Computed values

| compound | space group | functional | result |
|---|---|---|---|
| YBiBr6 | C2 | HSE06 | computed layer band gap 4.61 eV |
| Ag₃ThBr₈ | R-3m | r2SCAN+rVV10 | computed layer band gap 0.00 eV; computed layer gap of one spin 3.35 eV |
| LaBiOTe2 | P4/nmm | HSE06 | computed layer band gap 0.96 eV |